With r2SCAN, we obtain for tetragonal CrPd2Ag (P4/mmm) a unit cell volume (4 atoms) of 61.68 Å³ and a volume per atom of 15.42 Å³.
With r2SCAN, we obtain for Mo2Mn5SiB2 (P4/mbm) a unit cell volume of 225.6 Å³ and a number of atoms in the cell of 20.
Calculations on CsTlK2I4 (P2/m) with HSE06 yield a unit cell volume of 390.9 Å³, a number of atoms in the cell of 8 and a volume per atom of 48.87 Å³.
Calculations on tetragonal Ag8Al (I4/mmm) with EAM (force field) yield a unit cell volume of 305.8 Å³, a number of atoms in the cell of 18 and a volume per atom of 16.99 Å³.
With PET-MAD-S 1.6+D3(BJ) (machine-learned potential), we obtain for NaMg4Sb3 (R-3m) a unit cell volume (hexagonal axes, Z = 3) of 652.9 Å³.
Calculations on monoclinic Sn4Ge2S3Te3 (P2/m) with SevenNet-l3i5 (machine-learned potential) yield a unit cell volume of 331.1 Å³ and a number of atoms in the cell of 12.
Calculations on monoclinic C7H8S (P21) with rVV10 yield a unit cell volume of 325.1 Å³ and a number of atoms in the cell of 32.
Calculations on tetragonal Li2MgGeTe4 (I-4) with LDA yield a unit cell volume of 477.1 Å³ and a number of atoms in the cell of 16.
Calculations on In2NbCl6 (P21/c) with r2SCAN+rVV10 yield a unit cell volume (18 atoms) of 477.9 Å³.
With r2SCAN, we obtain for orthorhombic BaMg(TeO3)2 (Pnma) a unit cell volume (40 atoms) of 720.0 Å³.
Calculations on trigonal Zr4Ga2CN (P-3m1) with r2SCAN yield a unit cell volume (8 atoms) of 132.5 Å³.
Calculations on cubic BeMoO4 (F-43m) with HSE06 yield a unit cell volume of 467.5 Å³ and a number of atoms in the cell of 24.
Calculations on rhombohedral TiWCN (R3m) with WC yield a unit cell volume (hexagonal axes) of 120.1 Å³ and a number of formula units Z of 3.
With HSE06+D3, we obtain for triclinic Li4GaAl3Te4Se4 (P1) a unit cell volume of 397.0 Å³ and a number of formula units Z of 1.
With PBEsol, we obtain for TaSi (Pnma) a unit cell volume of 120.3 Å³ and a number of atoms in the cell of 8.
With r2SCAN, we obtain for rhombohedral LaIrH6 (R-3m) a unit cell volume (hexagonal axes) of 225.4 Å³ and a number of atoms in the cell of 24.
Calculations on rhombohedral Ge3Te2Br2 (R-3m) with r2SCAN+rVV10 yield a unit cell volume (hexagonal axes, Z = 3) of 580.0 Å³ and a volume per atom of 27.62 Å³.
With r2SCAN, we obtain for orthorhombic ScAlSiO5 (Pmma) a unit cell volume (Z = 2) of 172.5 Å³.
Calculations on Sn4SiGe3 (Cm) with HSE06 yield a unit cell volume of 452.7 Å³ and a number of atoms in the cell of 16.
Calculations on orthorhombic SrCaGeO4 (Cmcm) with PBEsol yield a unit cell volume (Z = 4) of 344.6 Å³ and a volume per atom of 12.31 Å³.
With r2SCAN, we obtain for orthorhombic ZrTiPbO2 (Cmcm) a unit cell volume of 317.7 Å³ and a number of formula units Z of 4.
With PBEsol, we obtain for monoclinic Sc5Se8 (C2/m) a unit cell volume of 620.9 Å³, a number of formula units Z of 2 and a volume per atom of 23.88 Å³.
With r2SCAN, we obtain for cubic Th3HgC (Pm-3m) a unit cell volume of 130.4 Å³ and a number of formula units Z of 1.
With SevenNet-l3i5 (machine-learned potential), we obtain for rhombohedral CaZnO2 (R-3m) a unit cell volume (hexagonal axes, 12 atoms) of 199.1 Å³.